crystal  theory  slope of the CB edge energy vs. temperature at T = 300 K in a fixed cell [meV/K]  fixed-lattice zero-point renormalisation of the conduction band edge [meV]  CBM renormalization at 300 K without thermal expansion [meV]
2H-WS2  r²SCAN  -0.18  -33  -66